Q: What does r2SCAN give for Os2B3 in P63/mmc?
A: The Os 5d PDOS at E_F (states/eV/Os atom) is 0.31 and the B 2p PDOS at E_F (states/eV/B atom) is 0.049.

Q: What does r2SCAN give for Fe2P3Se in Pm?
A: The Fe 3d PDOS at E_F (states/eV/Fe atom) is 0.29, the P 3p PDOS at E_F (states/eV/P atom) is 0.075 and the Se 4p PDOS at E_F (states/eV/Se atom) is 0.12.

Task: estimate the r2SCAN result for CoRh2Ir in Cm.
Answer: Co 3d PDOS at E_F (states/eV/Co atom) 1.18, Rh 4d PDOS at E_F (states/eV/Rh atom) 0.83 and Ir 5d PDOS at E_F (states/eV/Ir atom) 0.82

Q: What does r2SCAN give for Ca8InGa2 in Immm?
A: The Ca 3d PDOS at E_F (states/eV/Ca atom) is 0.27, the In 5s PDOS at E_F (states/eV/In atom) is 0.004, the In 5p PDOS at E_F (states/eV/In atom) is 0.16, the Ga 4s PDOS at E_F (states/eV/Ga atom) is 0.003 and the Ga 4p PDOS at E_F (states/eV/Ga atom) is 0.15.

Q: What does r2SCAN give for Dy5B2C5 in P4/ncc?
A: The Dy 5d PDOS at E_F (states/eV/Dy atom) is 0.50, the B 2p PDOS at E_F (states/eV/B atom) is 0.14 and the C 2p PDOS at E_F (states/eV/C atom) is 0.11.

Q: What does r2SCAN give for Mn2Fe3 in C2/c?
A: The Mn 3d PDOS at E_F (states/eV/Mn atom) is 0.32 and the Fe 3d PDOS at E_F (states/eV/Fe atom) is 0.54.

Task: estimate the r2SCAN result for Y4Mg3Cu2 in C2/m.
Answer: Y 4d PDOS at E_F (states/eV/Y atom) 1.07 and Cu 3d PDOS at E_F (states/eV/Cu atom) 0.11

Q: What does r2SCAN give for LiPd2Pb in Fm-3m?
A: The Pd 4d PDOS at E_F (states/eV/Pd atom) is 0.31, the Pb 6s PDOS at E_F (states/eV/Pb atom) is 0.086 and the Pb 6p PDOS at E_F (states/eV/Pb atom) is 0.62.

Task: estimate the r2SCAN+rVV10 result for TeSe in Fm-3m.
Answer: Te 5s PDOS at E_F (states/eV/Te atom) 0.025, Te 5p PDOS at E_F (states/eV/Te atom) 0.56 and Se 4p PDOS at E_F (states/eV/Se atom) 0.39

Q: What does r2SCAN give for Y2Pt3Si2 in Pbam?
A: The Y 4d PDOS at E_F (states/eV/Y atom) is 0.29, the Pt 5d PDOS at E_F (states/eV/Pt atom) is 0.13 and the Si 3p PDOS at E_F (states/eV/Si atom) is 0.20.

Task: estimate the r2SCAN result for WMo3B4 in Amm2.
Answer: W 5d PDOS at E_F (states/eV/W atom) 0.61, Mo 4d PDOS at E_F (states/eV/Mo atom) 0.76 and B 2p PDOS at E_F (states/eV/B atom) 0.089

Q: What does r2SCAN give for SrAg2ZnGa in Imm2?
A: The Sr 4d PDOS at E_F (states/eV/Sr atom) is 0.46, the Ag 4d PDOS at E_F (states/eV/Ag atom) is 0.050, the Zn 3d PDOS at E_F (states/eV/Zn atom) is 0.010, the Ga 4s PDOS at E_F (states/eV/Ga atom) is 0.045 and the Ga 4p PDOS at E_F (states/eV/Ga atom) is 0.84.

Q: What does r2SCAN give for Hf4MoPd in P4/mmm?
A: The Hf 5d PDOS at E_F (states/eV/Hf atom) is 1.03, the Mo 4d PDOS at E_F (states/eV/Mo atom) is 1.72 and the Pd 4d PDOS at E_F (states/eV/Pd atom) is 0.18.

Task: estimate the r2SCAN result for Sc4CoRh3 in Pmmm.
Answer: Sc 3d PDOS at E_F (states/eV/Sc atom) 0.21, Co 3d PDOS at E_F (states/eV/Co atom) 0.17 and Rh 4d PDOS at E_F (states/eV/Rh atom) 0.21

Q: What does r2SCAN give for Sr3Pd3Ga2 in Cmcm?
A: The Sr 4d PDOS at E_F (states/eV/Sr atom) is 0.39, the Pd 4d PDOS at E_F (states/eV/Pd atom) is 0.16, the Ga 4s PDOS at E_F (states/eV/Ga atom) is 0.043 and the Ga 4p PDOS at E_F (states/eV/Ga atom) is 0.76.

Task: estimate the r2SCAN result for Ta5Mo4Rh in P4/mmm.
Answer: Ta 5d PDOS at E_F (states/eV/Ta atom) 0.33, Mo 4d PDOS at E_F (states/eV/Mo atom) 0.55 and Rh 4d PDOS at E_F (states/eV/Rh atom) 0.52

Q: What does r2SCAN+rVV10 give for La4SiTeS2 in P2/m?
A: The La 5d PDOS at E_F (states/eV/La atom) is 0.56, the La 4f PDOS at E_F (states/eV/La atom) is 0.096, the Si 3p PDOS at E_F (states/eV/Si atom) is 0.16, the Te 5s PDOS at E_F (states/eV/Te atom) is 0.001, the Te 5p PDOS at E_F (states/eV/Te atom) is 0.064 and the S 3p PDOS at E_F (states/eV/S atom) is 0.050.

Q: What does r2SCAN give for CsCl-type MgPd in Pm-3m?
A: The Pd 4d PDOS at E_F (states/eV/Pd atom) is 0.22.

Task: estimate the r2SCAN result for MnRhZnGa in F-43m.
Answer: Mn 3d PDOS at E_F (states/eV/Mn atom) 0.37, Rh 4d PDOS at E_F (states/eV/Rh atom) 0.50, Zn 3d PDOS at E_F (states/eV/Zn atom) 0.009, Ga 4s PDOS at E_F (states/eV/Ga atom) 0.041 and Ga 4p PDOS at E_F (states/eV/Ga atom) 0.31

Q: What does r2SCAN give for KIrV2O8 in C2/m?
A: The Ir 5d PDOS at E_F (states/eV/Ir atom) is 0.90, the V 3d PDOS at E_F (states/eV/V atom) is 0.10 and the O 2p PDOS at E_F (states/eV/O atom) is 0.088.

Q: What does r2SCAN give for Ta2AlB in P63/mmc?
A: The Ta 5d PDOS at E_F (states/eV/Ta atom) is 0.39, the Al 3p PDOS at E_F (states/eV/Al atom) is 0.10 and the B 2p PDOS at E_F (states/eV/B atom) is 0.031.

Q: What does r2SCAN give for BaNi5As2 in Immm?
A: The Ba 5d PDOS at E_F (states/eV/Ba atom) is 0.36, the Ni 3d PDOS at E_F (states/eV/Ni atom) is 0.82, the As 4s PDOS at E_F (states/eV/As atom) is 0.024 and the As 4p PDOS at E_F (states/eV/As atom) is 0.43.

Q: What does r2SCAN give for Hf6ON in P-31c?
A: The Hf 5d PDOS at E_F (states/eV/Hf atom) is 0.74, the O 2p PDOS at E_F (states/eV/O atom) is 0.051 and the N 2p PDOS at E_F (states/eV/N atom) is 0.088.

Task: estimate the r2SCAN result for InIrO4 in P2/c.
Answer: In 5s PDOS at E_F (states/eV/In atom) 0.016, In 5p PDOS at E_F (states/eV/In atom) 0.020, Ir 5d PDOS at E_F (states/eV/Ir atom) 1.10 and O 2p PDOS at E_F (states/eV/O atom) 0.26